First-principles data

Crystal  Symmetry  Method  Remark  Result
BiTe  P-3m1  GFN1-xTB (tight binding)  -  unit-cell volume (Z = 6) 371.2 Å³; volume per atom 30.93 Å³
rock-salt GaN  Fm-3m, cubic  PBE+D3(BJ)  -  conventional cell volume (8 atoms) 76.17 Å³
tetragonal LaMn3AlN4  P4/mmm, tetragonal  DFT-r2SCAN  -  unit-cell volume (Z = 2) 206.6 Å³
tetragonal Be2GeSiAs4  I-4, tetragonal  PET-OMat-S (machine-learned potential)  -  cell volume V 317.3 Å³; number of formula units Z 2
orthorhombic Ba5SrZrO8  Immm, orthorhombic  SevenNet-l3i5 (machine-learned potential)  -  cell volume (Z = 2) 630.8 Å³; volume per atom 21.03 Å³
orthorhombic Si2CN2H2  Cmc2_1, orthorhombic  DFT-r2SCAN  -  unit cell volume 256.8 Å³; number of atoms in the cell 28
PdNi4Ag  F-43m  DFT-PBEsol  -  unit-cell volume (Z = 4) 290.3 Å³
monoclinic Ta2V2CN  Pm, monoclinic  optPBE-vdW  -  unit-cell volume 74.51 Å³; number of formula units Z 1
ZrMn6GaPb5  P-6m2  SevenNet-0 (machine-learned potential)  not the ground state  unit cell volume 244.4 Å³; number of atoms in the cell 13
hexagonal La3Ag2NiSn3  P-62m, hexagonal  DFT-PBEsol  -  unit cell volume (Z = 1) 214.9 Å³; volume per atom 23.88 Å³
YHfRu2  P4/mmm  DFT-PBE  -  unit-cell volume 73.37 Å³; number of formula units Z 1
cubic PdAl  P2_13, cubic  optB88-vdW  -  unit cell volume (Z = 4) 118.7 Å³
tetragonal CsICl4  I4/mcm, tetragonal  r2SCAN+rVV10  -  unit-cell volume 881.8 Å³; number of formula units Z 4; volume per atom 36.74 Å³
Rb2MgSiS4  I-42m  r2SCAN+rVV10  -  unit cell volume (Z = 2) 397.8 Å³
monoclinic Ga5AlP6  Pm, monoclinic  DFT (LDA)  -  volume of the unit cell 237.2 Å³; number of atoms in the cell 12; volume per atom 19.76 Å³
monoclinic TiMo4Ga2  P2/c, monoclinic  DFT-r2SCAN  -  volume of the conventional unit cell 431.2 Å³; number of formula units Z 4